Calculated properties

Formula	Space group	Method	Result
(NH4)2Mn(H2P2O7)2·2H2O	P-1	r2SCAN+U+rVV10	electron occupation of the 2p subshell per nitrogen atom 4.2; barycentre of the filled part of the N 2p band referenced to the valence band edge Ev -8.44 eV; electron occupation of the 1s subshell per hydrogen atom 0.4; barycentre of the filled part of the H 1s band referenced to the valence band edge Ev -8.63 eV; electron occupation of the 3d subshell per manganese atom 5.2; barycentre of the filled part of the Mn 3d band referenced to the valence band edge Ev -1.86 eV
AgCoF₄	C2/m	r2SCAN+U	electron occupation of the 4d subshell per silver atom 9.9; barycentre of the filled part of the Ag 4d band referenced to the valence band edge Ev -1.06 eV; electron occupation of the 3d subshell per cobalt atom 6.6; barycentre of the filled part of the Co 3d band referenced to the valence band edge Ev -5.85 eV; electron occupation of the 2p subshell per fluorine atom 5.7; barycentre of the filled part of the F 2p band referenced to the valence band edge Ev -4.18 eV
RbAgBiCl6	C2	r2SCAN+rVV10	electron occupation of the 6p subshell per bismuth atom 1.8; electron occupation of the 3p subshell per chlorine atom 5.5; barycentre of the filled part of the Cl 3p band referenced to the valence band edge Ev -1.88 eV
Hf4PdAg	P4/mmm	r2SCAN meta-GGA	electron occupation of the 5d subshell per hafnium atom 3.0; EF-referenced center of mass of the occupied Hf 5d partial DOS -1.77 eV; electron occupation of the 4d subshell per palladium atom 9.2; EF-referenced center of mass of the occupied Pd 4d partial DOS -3.90 eV; electron occupation of the 4d subshell per silver atom 9.7; EF-referenced center of mass of the occupied Ag 4d partial DOS -5.42 eV
CaInGa₆	Pmm2	r2SCAN meta-GGA	electron occupation of the 5s subshell per indium atom 1.4; EF-referenced center of mass of the occupied In 5s partial DOS -4.26 eV; electron occupation of the 5p subshell per indium atom 1.6; EF-referenced center of mass of the occupied In 5p partial DOS -3.32 eV; electron occupation of the 4s subshell per gallium atom 1.1; EF-referenced center of mass of the occupied Ga 4s partial DOS -6.00 eV
MgInGaO₄	R3m	r2SCAN meta-GGA	electron occupation of the 4p subshell per gallium atom 0.8; barycentre of the filled part of the Ga 4p band referenced to the valence band edge Ev -3.38 eV; electron occupation of the 2p subshell per oxygen atom 5.1; barycentre of the filled part of the O 2p band referenced to the valence band edge Ev -1.79 eV
YNiSn₄	Cmmm	r2SCAN meta-GGA	electron occupation of the 5p subshell per tin atom 2.7; EF-referenced center of mass of the occupied Sn 5p partial DOS -3.42 eV
Zr₂Rh₂Ga₃	C2/m	r2SCAN meta-GGA	electron occupation of the 4p subshell per gallium atom 2.3; EF-referenced center of mass of the occupied Ga 4p partial DOS -3.44 eV
Ca₂ZnF₆	P2₁/c	r2SCAN meta-GGA	electron occupation of the 3d subshell per zinc atom 10; barycentre of the filled part of the Zn 3d band referenced to the valence band edge Ev -2.72 eV; electron occupation of the 2p subshell per fluorine atom 5.8; barycentre of the filled part of the F 2p band referenced to the valence band edge Ev -2.18 eV
Pb8MnFe2F24	P21/c	r2SCAN+U	electron occupation of the 3d subshell per iron atom 5.5; barycentre of the filled part of the Fe 3d band referenced to the valence band edge Ev -7.05 eV; electron occupation of the 2p subshell per fluorine atom 5.6; barycentre of the filled part of the F 2p band referenced to the valence band edge Ev -4.21 eV
Ba₂CoCl₆	P2₁/c	r2SCAN+U+rVV10	electron occupation of the 5p subshell per barium atom 6.0; barycentre of the filled part of the Ba 5p band referenced to the valence band edge Ev -10.85 eV; electron occupation of the 3d subshell per cobalt atom 7.2; barycentre of the filled part of the Co 3d band referenced to the valence band edge Ev -2.87 eV; electron occupation of the 3p subshell per chlorine atom 5.7; barycentre of the filled part of the Cl 3p band referenced to the valence band edge Ev -1.63 eV